Calculated properties

Formula; Space group; Method; Remark; Formation energy [eV/atom]
Y2Cu2B2CN; P4mm; DFT-r2SCAN; -; -0.73
Ni4PdPt; Pmmm; DFT-r2SCAN; -; -0.02
Zn3CdSe4; Cm; PBEsol+D3(BJ); doubtful: it includes the strain energy of another functional's geometry; -0.53
Mn2Al3Si3O11(OH)3; P21/m; MS2; -; -2.41